Computed values

* Ca4PbTe5 (space group I4/mmm): r²SCAN+rVV10 unit cell volume (Z = 2) 650.2 Å³
* Gd6CmO12 (space group R-3): DFT (r2SCAN) unit cell volume (hexagonal axes) 831.1 Å³, number of atoms in the cell 57
* Ra4Mg4Sb3PH4 (space group P3m1): hybrid DFT (HSE06) conventional cell volume (Z = 1) 415.8 Å³
* NiAs-type aluminum monophosphide: WC unit cell volume (4 atoms) 63.91 Å³
* Ti2Fe3Co3 (space group P-6m2): DFT (r2SCAN) unit cell volume (8 atoms) 98.16 Å³
* rock-salt muriate of potash (space group Fm-3m): r²SCAN+rVV10 unit-cell volume (Z = 4) 242.3 Å³
* Pt2CuGa (space group P4/mmm): DFT (PBEsol) conventional cell volume (4 atoms) 55.20 Å³
* Ta2Co (space group I4/mcm): EAM (force field) cell volume V 188.8 Å³, number of atoms in the cell 12
* CuBSeS (space group I212121): DFT (r2SCAN) conventional cell volume 246.6 Å³, number of formula units Z 4
* CaCo2Si2 (space group I4/mmm): MACE-MPA-0 (machine-learned potential) unit cell volume (10 atoms) 150.8 Å³
* CaBi2O6 (space group P-31m): MACE-MPA-0 (machine-learned potential) volume of the conventional unit cell (9 atoms) 138.6 Å³
* Y2MnRu2 (space group Immm): MACE-MPA-0 (machine-learned potential) conventional cell volume 202.2 Å³, number of formula units Z 2
* VWB2 (space group Amm2): DFT (r2SCAN) unit-cell volume (Z = 2) 77.50 Å³
* MgNiMnF6 (space group P42nm): r²SCAN+U unit cell volume 210.8 Å³, number of atoms in the cell 18, volume per atom 11.71 Å³
* MoPt4 (space group I4/m): optB86b-vdW volume of the conventional unit cell (10 atoms) 152.6 Å³
* sodium hydride (NaH) (space group Fm-3m): rSCAN volume of the unit cell (8 atoms) 110.2 Å³, volume per atom 13.78 Å³
* CaAg2Cu4 (space group I4/mmm): DFT (LDA) cell volume V 211.2 Å³, number of formula units Z 2, volume per atom 15.09 Å³
* CaPbTi2O6 (space group Pmm2): DFT (r2SCAN) volume of the unit cell (10 atoms) 129.0 Å³
* GeSi2O6 (space group C2): rigid-ion Morse (force field) conventional cell volume (Z = 2) 247.3 Å³
* MoReS3Te (space group P3m1): r²SCAN+D3(BJ) unit cell volume 114.9 Å³, number of atoms in the cell 6
* FeCoNi2 (space group Pmmm): SevenNet-l3i5 (machine-learned potential) cell volume V (Z = 1) 44.06 Å³
* CsNdS2 (space group P63/mmc): DFT (r2SCAN) conventional cell volume (Z = 2) 251.1 Å³
* Zr4RhGe (space group I422): DFT (r2SCAN) volume of the conventional unit cell 237.8 Å³, number of formula units Z 2
* Hf4N2AsTe (space group P-6m2): optB88-vdW unit-cell volume (Z = 1) 130.2 Å³
* Zr6Ta3IrRh2 (space group Cmmm): hybrid DFT (HSE06) unit cell volume (24 atoms) 453.3 Å³
* AuSn2As2 (space group R-3m): DFT (r2SCAN) unit cell volume (hexagonal axes) 365.9 Å³, number of atoms in the cell 15
* In2S2Te (space group R3m): r²SCAN+D3(BJ) volume of the conventional unit cell (hexagonal axes) 377.9 Å³, number of formula units Z 3
* ZrSn2S6 (space group C2/m): rev-vdW-DF2 unit cell volume (Z = 2) 415.2 Å³, volume per atom 23.07 Å³
* rubidium polyphosphate (RbPO3) (space group P21/c): DFT (r2SCAN) unit cell volume 331.8 Å³, number of atoms in the cell 20, volume per atom 16.59 Å³
* ilmenite-type zinc metagermanate (space group R-3): rigid-ion Morse (force field) volume of the unit cell (hexagonal axes) 291.8 Å³, number of atoms in the cell 30, volume per atom 9.726 Å³
* C38H36 (space group P-1): r²SCAN+rVV10 unit cell volume (74 atoms) 666.0 Å³
* RhPt2Al3 (space group P4/mmm): SCAN volume of the conventional unit cell (Z = 1) 81.70 Å³